Task: estimate the DFT-r2SCAN result for the Mössbauer hyperfine parameters of 99Ru in Ru₂NiB₂ [P4/mbm, #127].
Answer: isomer shift against Ru metal (Ru) -0.34 mm/s, quadrupole coupling (Ru) 0.19 mm/s, field gradient Vzz (Ru) 2.49 ×10²¹ V/m² and field gradient's asymmetry (Ru) 1